chalcopyrite copper gallium telluride by r2SCAN+D3(BJ) => volume of the unit cell 429.3 Å³, number of atoms in the cell 16
hexagonal MoWCo₆ [P6̄m2] by PET-OMat-S (machine-learned potential) => volume of the unit cell 91.82 Å³, number of atoms in the cell 8, volume per atom 11.48 Å³
PbTiO2S [P4/mmm] by GGA-PBE => volume of the conventional unit cell (Z = 1) 78.59 Å³
cubic KAg₃ZrS₄ [P4̄3m] by r²SCAN => unit-cell volume 246.1 Å³, number of atoms in the cell 9